DFT results

According to r2SCAN, a N-on-O substitution neighboring a Mg-on-Si substitution in low quartz (O2Si) (remark: Mg_Si–N_O can rearrange into a lower defect; the host may rearrange around Mg_Si(0)) has a binding energy (positive if they attract) (Mg_Si(0) + N_O(+1) → Mg_Si–N_O(+1)) of 3.39 eV and a binding energy (positive if they attract) (Mg_Si(0) + N_O(0) → Mg_Si–N_O(0)) of 2.37 eV.
According to r2SCAN+U, Fe5Na3O9 (C2/c) has a calculated least direct gap of 2.63 eV.
According to r2SCAN with HSE06 band edges, Pb on Bi's site in YBi(PO4)2 (I-4m2) has a zero phonon line (electron capture at charge 0) of 4.76 eV, a relaxation energy (electron capture at charge 0) of 1.05 eV, a mean phonon energy (electron capture at charge 0) of 77 meV, a lower bound on the Huang Rhys factor (electron capture at charge 0) of 13.6 and an emission peak if radiative (electron capture at charge 0) of 3.71 eV.
At the r2SCAN+rVV10 level, LaCeGeCl2 (P3m1) shows a nearest neighbours (Ce–Cl) of 2.91 Å, a nearest neighbours (La–Cl) of 2.95 Å and a nearest neighbours (Ce–Ge) of 3.05 Å.
At the r2SCAN shifted to the HSE06 gap level, CaSnGeO5 (C2/c) shows a refractive index at 589 nm (at 13° from a) of 1.81, a refractive index at 589 nm (at 10° from c) of 1.83 and a refractive index at 589 nm (along b) of 1.85.
According to HSE06, a CuPdSr3(100) slab (P2_1/m) (14.1 Å film) has a calculated band gap of 0.00 eV.
At the r2SCAN level, Ba4Ir3O10 (P2_1/c) shows a plasma frequency of 0.57 eV, a rms Fermi velocity of 0.91 ×10⁵ m/s, a resistivity times mean free path of 154 ×10⁻¹⁶ Ω m², a lowest plasma frequency of 0.35 eV, a highest plasma frequency of 0.66 eV and a resistivity times mean free path along best axis of 121 ×10⁻¹⁶ Ω m².
According to r2SCAN, GdSeF (P4/nmm) has a calculated band gap of 1.45 eV.